{"formula": "ZrTe2 (zirconium telluride)", "sg": "No. 186", "xc": "r2SCAN+rVV10", "Bader volume averaged over Zr sites [Å3]": 15.0, "Bader volume averaged over Te sites [Å3]": 40.0}
{"formula": "VFeRh2", "sg": "I4/mmm", "xc": "DFT (r2SCAN)", "Bader volume averaged over V sites [Å3]": 9.4, "Bader volume averaged over Fe sites [Å3]": 10.8, "Bader volume averaged over Rh sites [Å3]": 16.4}